First-principles data

| crystal | space group | case | theory | remark | result |
|---|---|---|---|---|---|
| Ti6GaC3 | P2_1/m, #11 | - | r2SCAN meta-GGA | - | stiffness coefficient c44 99.0 GPa; stiffness coefficient c55 96.2 GPa; stiffness coefficient c66 66.4 GPa; stiffness coefficient c15 -19.0 GPa; stiffness coefficient c25 11.6 GPa; stiffness coefficient c35 -22.1 GPa |
| hexagonal close-packed Ni | - | - | PET-OMat-S (machine-learned potential) | - | minimum optical phonon frequency ω_min at the Γ point (imaginary modes negative) 130.8 1/cm |
| Hf2RuRh | P4/mmm, #123 | superlattice period 1 + 1 | PBEsol+DMFT | - | maximum long-time d-shell magnetic moment in the paramagnetic phase 0.085 Bohr magnetons; highest instantaneous on-site magnetic moment of the d electrons 1.462 Bohr magnetons; quasi-particle mass in units of the bare band mass 1.078 |
| Rb2UBr5F | Cm, #8 | - | r2SCAN+U shifted to the HSE06 gap | - | zero-frequency electronic refractive index 1.70; ion-clamped dielectric constant 2.89; real refractive index (589 nm) 1.73; long-wavelength birefringence 0.028; birefringence at a wavelength of 589 nm 0.029; Abbe number (ν_d) 29 |
| Ba3Mn2Ge4O14 | C2, #5 | - | r2SCAN+U | - | stiffness coefficient c11 147 GPa; stiffness coefficient c12 69.2 GPa; stiffness coefficient c13 60.5 GPa; stiffness coefficient c22 167 GPa; stiffness coefficient c23 59.1 GPa; stiffness coefficient c33 147 GPa |
| Ca2Y2O5 | P-1, #2 | - | r2SCAN meta-GGA | - | calculated minimum vertical gap between the valence and conduction bands 4.66 eV |
| Ir2ZnAl | P4/mmm, #123 | - | r2SCAN meta-GGA | - | plasma frequency ω_p 6.9 eV; Fermi-surface rms of the electron group velocity 1.07 ×10⁶ m/s; ħω_ln 16 meV; root-mean-square phonon energy ħω_2 weighted by electron–phonon coupling 22 meV; λ⟨(ħω)²⟩ 58 meV²; phonon energy at 50% of the integrated e-ph coupling strength λ 15 meV |
| Ba2Mn(AsO4)2 | P-1, #2 | - | r2SCAN+U shifted to the HSE06 gap | - | E_onset (direct absorption, α = 1/μm) 4.64 eV; calculated E_onset − E_g 0.86 eV; E_onset (direct absorption, α = 10/μm) 6.27 eV; optical absorption coefficient for vertical transitions at a wavelength of 589 nm 0.00 per μm; theoretical maximum power conversion efficiency of a 0.5 μm thick solar cell from direct absorption 0.0 % |
| Rb2Hg2PdBr8 | C2/m, #12 | - | r2SCAN+rVV10 | - | electron density-of-states effective mass 6.0 m₀; effective density of states at the conduction band edge at room temperature 3.6e+20 cm^-3; energy difference between the first and second conduction bands 0.72 eV; effective mass of a hole (m*_h) 7.5 m₀; valence-band density-of-states effective mass 8.4 m₀; N_V (300 K) 6.1e+20 cm^-3 |
| IrAsS4 | C2/m, #12 | conduction electrons | r2SCAN + SOC | The undoped crystal's own electrons and holes change the coefficient by 10 μV/K or more up to 10¹⁹ per cm³ at 600 K and up to 10¹⁹ at 900 K, and the second set's often at heavier doping and lower temperature too. Those values hang on the gap, and on giving electrons and holes the same relaxation time. r2SCAN usually makes a gap too narrow. HSE06 gives these bands a gap of 0.91 eV | maximum power factor divided by relaxation time at room temperature with a Seebeck coefficient magnitude of at least 100 μV/K 2.8 ×10¹⁰ W/(m K² s); maximum power factor divided by relaxation time at 600 K with a Seebeck coefficient magnitude of at least 100 μV/K 9.1 ×10¹⁰ W/(m K² s); maximum power factor divided by relaxation time at 900 K with a Seebeck coefficient magnitude of at least 100 μV/K 28 ×10¹⁰ W/(m K² s) |
| YSc4AlN6 | P2/m, #10 | - | HSE06 hybrid DFT | - | calculated minimum vertical band gap 1.178 eV |
| NaAgCu2Zr2S6 | Amm2, #38 | superlattice period 1 + 1 | DFT (PBEsol) | doubtful | directional harmonic mean hole mass ⟨1/m_h*⟩⁻¹ 0.549 m₀ |
| TiNb2Ir | Ama2, #40 | - | r2SCAN meta-GGA | - | hyperbolic spectral bandwidth Δ(ħω) 0.00 eV; average interband dielectric loss factor ε″ over the 800–2500 nm band 56 |
| C15H30O4 | P1 | - | r2SCAN meta-GGA | - | electronic band gap at the r2SCAN level without SOC 5.78 eV |
| LiCaMnCl5 | C2/c, #15 | - | r2SCAN+U+rVV10 | - | V/N 28.6 Å3/atom |
| Ir2GeAs | Pmc2_1, #26 | - | r2SCAN meta-GGA | - | absorption cross section per unit volume of a small sphere in water from 400 to 700 nm 8.9 μm²/μm³; absorption cross section per unit volume of a small sphere in water from 700 to 1350 nm 3.0 μm²/μm³ |